Computed values

With r²SCAN+rVV10, we obtain for the 121Sb Mössbauer spectrum of Ba5Sb2P (Pnma) an isomer shift against InSb (Sb) of 1.21 mm/s, a quadrupole coupling (Sb) of -2.04 mm/s, a field gradient Vzz (Sb) of 4.66 ×10²¹ V/m² and a field gradient's asymmetry (Sb) of 0.32.
With r²SCAN, we obtain for the 121Sb Mössbauer spectrum of Mn5Sb (Cmmm) an isomer shift against InSb (Sb) of 2.23 mm/s, a quadrupole coupling (Sb) of -1.72 mm/s, a field gradient Vzz (Sb) of 3.93 ×10²¹ V/m² and a field gradient's asymmetry (Sb) of 0.34.
With r²SCAN+rVV10, we obtain for the 121Sb Mössbauer spectrum of CuAu-ordered GaInSb2 an isomer shift against InSb (Sb) of 0.53 mm/s, a quadrupole coupling (Sb) of 1.86 mm/s, a field gradient Vzz (Sb) of -4.25 ×10²¹ V/m² and a field gradient's asymmetry (Sb) of 0.73.
With r²SCAN, we obtain for the 121Sb Mössbauer spectrum of Pt9Mn2Sb (P4/mmm) an isomer shift against InSb (Sb) of 0.10 mm/s, a quadrupole coupling (Sb) of -2.05 mm/s, a field gradient Vzz (Sb) of 4.68 ×10²¹ V/m² and a field gradient's asymmetry (Sb) of 0.00.
Calculations on the 121Sb Mössbauer spectrum of CdKSb (Pnma) with r²SCAN+rVV10 yield an isomer shift against InSb (Sb) of 0.65 mm/s, a quadrupole coupling (Sb) of 4.59 mm/s, a field gradient Vzz (Sb) of -10.5 ×10²¹ V/m² and a field gradient's asymmetry (Sb) of 0.36.
With r²SCAN, we obtain for the 121Sb Mössbauer spectrum of LuCs3Sb2O6 (P-3m1) an isomer shift against InSb (Sb) of 0.51 mm/s, a quadrupole coupling (Sb) of 12.62 mm/s, a field gradient Vzz (Sb) of -28.8 ×10²¹ V/m² and a field gradient's asymmetry (Sb) of 0.00.
Calculations on the 121Sb Mössbauer spectrum of NiSbSe (P213) with r²SCAN yield an isomer shift against InSb (Sb) of -2.34 mm/s, a quadrupole coupling (Sb) of -13.18 mm/s, a field gradient Vzz (Sb) of 30.1 ×10²¹ V/m² and a field gradient's asymmetry (Sb) of 0.00.
With r²SCAN, we obtain for the 121Sb Mössbauer spectrum of BiAg2SbS4 (Imma) an isomer shift against InSb (Sb) of -8.43 mm/s, a quadrupole coupling (Sb) of 0.50 mm/s, a field gradient Vzz (Sb) of -1.14 ×10²¹ V/m² and a field gradient's asymmetry (Sb) of 0.34.
With r²SCAN+rVV10, we obtain for the 121Sb Mössbauer spectrum of GaCaSb (Cmcm) an isomer shift against InSb (Sb) of 1.17 mm/s, a quadrupole coupling (Sb) of 8.51 mm/s, a field gradient Vzz (Sb) of -19.4 ×10²¹ V/m² and a field gradient's asymmetry (Sb) of 0.30.
With r²SCAN, we obtain for the 121Sb Mössbauer spectrum of MnNi5Sb (P4/mmm) an isomer shift against InSb (Sb) of 1.49 mm/s, a quadrupole coupling (Sb) of 3.97 mm/s, a field gradient Vzz (Sb) of -9.07 ×10²¹ V/m² and a field gradient's asymmetry (Sb) of 0.00.
Calculations on the 121Sb Mössbauer spectrum of PdRuTi2Sb2 (I-42d) with r²SCAN yield an isomer shift against InSb (Sb) of 2.51 mm/s, a quadrupole coupling (Sb) of 2.33 mm/s, a field gradient Vzz (Sb) of -5.30 ×10²¹ V/m² and a field gradient's asymmetry (Sb) of 0.85.
With r²SCAN, we obtain for the 121Sb Mössbauer spectrum of L12 Mn3Sb (Pm-3m) an isomer shift against InSb (Sb) of 2.01 mm/s, a quadrupole coupling (Sb) of -2.01 mm/s, a field gradient Vzz (Sb) of 4.57 ×10²¹ V/m² and a field gradient's asymmetry (Sb) of 0.00.
With r²SCAN+rVV10, we obtain for the 121Sb Mössbauer spectrum of InFr4SbCl12 (P4/mmm) an isomer shift against InSb (Sb) of 4.59 mm/s, a quadrupole coupling (Sb) of 0.35 mm/s, a field gradient Vzz (Sb) of -0.79 ×10²¹ V/m² and a field gradient's asymmetry (Sb) of 0.00.
Calculations on the 121Sb Mössbauer spectrum of RhMgSb (F-43m) with r²SCAN yield an isomer shift against InSb (Sb) of 1.72 mm/s and a quadrupole coupling (Sb) of 0.00 mm/s.
With r²SCAN, we obtain for the 121Sb Mössbauer spectrum of Ga4Au3Sr2Sb (P-4m2) an isomer shift against InSb (Sb) of -1.72 mm/s, a quadrupole coupling (Sb) of 9.62 mm/s, a field gradient Vzz (Sb) of -21.9 ×10²¹ V/m² and a field gradient's asymmetry (Sb) of 0.00.
With r²SCAN, we obtain for the 121Sb Mössbauer spectrum of CrLi4SbO6 (C2) an isomer shift against InSb (Sb) of 7.60 mm/s, a quadrupole coupling (Sb) of -1.07 mm/s, a field gradient Vzz (Sb) of 2.44 ×10²¹ V/m² and a field gradient's asymmetry (Sb) of 0.90.
With r²SCAN+rVV10, we obtain for the 121Sb Mössbauer spectrum of BiBa7Sb2O2 (I4/mmm) an isomer shift against InSb (Sb) of 1.25 mm/s, a quadrupole coupling (Sb) of 2.57 mm/s, a field gradient Vzz (Sb) of -5.85 ×10²¹ V/m² and a field gradient's asymmetry (Sb) of 0.00.
Calculations on the 121Sb Mössbauer spectrum of SrSb2F12 (P-1) with r²SCAN+rVV10 yield an isomer shift against InSb (Sb) of 9.85 mm/s, a quadrupole coupling (Sb) of -1.56 mm/s, a field gradient Vzz (Sb) of 3.56 ×10²¹ V/m² and a field gradient's asymmetry (Sb) of 0.61.
Calculations on the 121Sb Mössbauer spectrum of BiPtBaSb (Cmcm) with r²SCAN+rVV10 yield an isomer shift against InSb (Sb) of -0.46 mm/s, a quadrupole coupling (Sb) of -13.83 mm/s, a field gradient Vzz (Sb) of 31.5 ×10²¹ V/m² and a field gradient's asymmetry (Sb) of 0.70.